{"formula": "AgCuO2", "sg": "I41/a", "case": "temperature: 300", "xc": "r²SCAN+U", "largest principal value of the r2SCAN+U BTE lattice thermal conductivity tensor at 300 K [W m⁻¹ K⁻¹]": 4.56, "average lattice thermal conductivity of the isotopically pure crystal at 300 K (BTE, r2SCAN+U) [W m⁻¹ K⁻¹]": 4.16, "relative weight of four-phonon processes in the scattering of heat-conducting phonons at 300 K (r2SCAN+U Boltzmann transport) [%]": 12.5, "thermal-conductivity-weighted median phonon mean free path Λ50 at 300 K (Boltzmann transport, r2SCAN with Hubbard U) [nm]": 8.1, "r2SCAN+U phonon thermal conductivity in the a direction at 300 K from Boltzmann transport theory [W m⁻¹ K⁻¹]": 3.91, "b-axis κL at 300 K from the phonon BTE with r2SCAN+U [W m⁻¹ K⁻¹]": 3.91}
{"formula": "PtVO4", "sg": "I41md", "case": "temperature: 300", "xc": "r²SCAN+U", "remark": "without scattering by spins", "largest principal value of the r2SCAN+U BTE lattice thermal conductivity tensor at 300 K [W m⁻¹ K⁻¹]": 34.49, "average lattice thermal conductivity of the isotopically pure crystal at 300 K (BTE, r2SCAN+U) [W m⁻¹ K⁻¹]": 26.64, "r2SCAN+U phonon thermal conductivity in the a direction at 300 K from Boltzmann transport theory [W m⁻¹ K⁻¹]": 22.56, "b-axis κL at 300 K from the phonon BTE with r2SCAN+U [W m⁻¹ K⁻¹]": 22.56, "lattice thermal conductivity along the c axis at 300 K (BTE, r2SCAN+U) [W m⁻¹ K⁻¹]": 34.49}
{"formula": "Tl2Mo4O13", "sg": "P6_3, hexagonal", "case": "temperature: 300", "xc": "r²SCAN+U", "largest principal value of the r2SCAN+U BTE lattice thermal conductivity tensor at 300 K [W m⁻¹ K⁻¹]": 0.77, "average lattice thermal conductivity of the isotopically pure crystal at 300 K (BTE, r2SCAN+U) [W m⁻¹ K⁻¹]": 0.64, "relative weight of four-phonon processes in the scattering of heat-conducting phonons at 300 K (r2SCAN+U Boltzmann transport) [%]": 15.0, "thermal-conductivity-weighted median phonon mean free path Λ50 at 300 K (Boltzmann transport, r2SCAN with Hubbard U) [nm]": 2.0, "r2SCAN+U phonon thermal conductivity in the a direction at 300 K from Boltzmann transport theory [W m⁻¹ K⁻¹]": 0.77, "b-axis κL at 300 K from the phonon BTE with r2SCAN+U [W m⁻¹ K⁻¹]": 0.77}